{"compound": "Pt4La3", "space_group": "#220", "method": "GGA-PBE", "cell volume V (28 atoms) [Å³]": 690.2}
{"compound": "EuPbCl4", "space_group": "#123", "method": "r²SCAN", "unit-cell volume (Z = 1) [Å³]": 169.4}
{"compound": "CuBa2TeO6", "space_group": "#12", "method": "vdW-DF-cx", "conventional cell volume (Z = 4) [Å³]": 563.2, "volume per atom [Å³]": 14.08}
{"compound": "GaTlS2", "space_group": "#187", "method": "PBE+D4", "conventional cell volume (8 atoms) [Å³]": 194.5}
{"compound": "K2CoO3", "space_group": "Cmcm", "method": "r²SCAN+rVV10", "volume of the unit cell (Z = 4) [Å³]": 350.2, "volume per atom [Å³]": 14.59}
{"compound": "In3GaP4", "space_group": "P-43m", "method": "PBE+D3", "conventional cell volume (8 atoms) [Å³]": 199.2, "volume per atom [Å³]": 24.91}
{"compound": "Li10SiP2Se12", "space_group": "#105", "method": "GGA-PBEsol", "conventional cell volume [Å³]": 1081, "number of formula units Z": 2}
{"compound": "PdRuGeSi", "space_group": "#31", "method": "GGA-PBEsol", "unit cell volume [Å³]": 115.3, "number of atoms in the cell": 8}
{"compound": "Ni2CoZrP", "space_group": "#216", "method": "r²SCAN+rVV10", "volume of the unit cell (120 atoms) [Å³]": 1474}
{"compound": "BeLi2SiTe4", "space_group": "#82", "method": "PET-OMat-S (machine-learned potential)", "conventional cell volume [Å³]": 446.2, "number of formula units Z": 2, "volume per atom [Å³]": 27.89}
{"compound": "La3AuGa2", "space_group": "P4/mmm", "method": "r²SCAN+SOC", "unit cell volume [Å³]": 160.9, "number of atoms in the cell": 6}
{"compound": "InN", "space_group": "F-43m", "method": "GGA-PBEsol", "unit-cell volume [Å³]": 124.2, "number of formula units Z": 4}
{"compound": "NaErTi2O6", "space_group": "Pmn21", "method": "r²SCAN", "unit cell volume (Z = 2) [Å³]": 216.8, "volume per atom [Å³]": 10.84}
{"compound": "Pt2NiFe3", "space_group": "#12", "method": "r²SCAN", "volume of the conventional unit cell (12 atoms) [Å³]": 158.2}
{"compound": "InBP2", "space_group": "#160", "method": "MACE-MPA-0 (machine-learned potential)", "unit cell volume (hexagonal axes) [Å³]": 219.3, "number of atoms in the cell": 12}
{"compound": "ZnCrZr2", "space_group": "#123", "method": "PET-OMat-S (machine-learned potential)", "unit-cell volume [Å³]": 72.07, "number of formula units Z": 1, "volume per atom [Å³]": 18.02}
{"compound": "YGe2", "space_group": "#11", "method": "GGA-PBEsol", "unit cell volume (Z = 2) [Å³]": 123.9}
{"compound": "Ta16B15", "space_group": "#63", "method": "r²SCAN", "unit cell volume [Å³]": 1421, "number of formula units Z": 4}
{"compound": "Al3In2PAs4", "space_group": "#44", "method": "GGA-PBEsol", "cell volume (20 atoms) [Å³]": 486.8}
{"compound": "Al4Ga4N3As5", "space_group": "#6", "method": "MACE-MPA-0 (machine-learned potential)", "unit cell volume [Å³]": 289.8, "number of formula units Z": 1}
{"compound": "PtTl2F6", "space_group": "#225", "method": "r²SCAN", "unit-cell volume [Å³]": 629.6, "number of formula units Z": 4, "volume per atom [Å³]": 17.49}
{"compound": "ZnAu2NiSc4", "space_group": "#166", "method": "r²SCAN", "cell volume (hexagonal axes, 24 atoms) [Å³]": 438.5}
{"compound": "Hg2Mg2S2SeTe", "space_group": "#8", "method": "GGA-PBEsol", "volume of the conventional unit cell [Å³]": 432.6, "number of atoms in the cell": 16}
{"compound": "HfSc2Mn3Ge3", "space_group": "Amm2", "method": "HSE", "volume of the unit cell [Å³]": 320.2, "number of formula units Z": 2}
{"compound": "Mg2Zn3S5", "space_group": "I-4m2", "method": "HSE", "volume of the conventional unit cell [Å³]": 419.7, "number of formula units Z": 2, "volume per atom [Å³]": 20.98}
{"compound": "Pd2MgNa", "space_group": "#123", "method": "GGA-PBE", "volume of the unit cell [Å³]": 70.72, "number of atoms in the cell": 4, "volume per atom [Å³]": 17.68}
{"compound": "NbCuO3", "space_group": "#12", "method": "r²SCAN+U", "conventional cell volume (40 atoms) [Å³]": 550.0, "volume per atom [Å³]": 13.75}
{"compound": "Au5K", "space_group": "#191", "method": "SCAN", "unit cell volume (6 atoms) [Å³]": 127.0, "volume per atom [Å³]": 21.17}
{"compound": "Mo2W", "space_group": "#69", "method": "TM", "cell volume (12 atoms) [Å³]": 188.3}
{"compound": "PuGe2", "space_group": "P6/mmm", "method": "GGA-PBEsol", "remark": "not the ground state", "unit cell volume (Z = 1) [Å³]": 60.62}
{"compound": "AlIn3N2P2", "space_group": "#156", "method": "PET-OMat-S (machine-learned potential)", "cell volume V [Å³]": 155.6, "number of formula units Z": 1}
{"compound": "W7Ge3", "space_group": "#164", "method": "r²SCAN", "cell volume V (80 atoms) [Å³]": 1486}